La2WO6 (Pmn21), Nb on W's site, site 4b at 0.17 0.73 0.99 by r²SCAN with HSE06 band edges (remark: further charges may be stable) -> unpaired electrons (charge +1) 0.00, unpaired electrons (charge 0) 1, unpaired electrons (charge -1) 0.00
wolframite-type ScTaO₄, Ti-on-Ta substitution by r²SCAN with HSE06 band edges (remark: further charges may be stable) -> unpaired electrons (charge +3) 0.00, unpaired electrons (charge +1) 0.00, unpaired electrons (charge 0) 1, unpaired electrons (charge -1) 0.00, unpaired electrons (charge -2) 1